Mn6WO12 (space group R-3), (11-20) surface / DFT (r2SCAN) / surface ionization energy 5.19 eV
monoclinic Cd4MgSe2Te3 (space group Cm), (010) face, film 4.5 angstroms in thickness / DFT (r2SCAN) / surface ionization energy 5.90 eV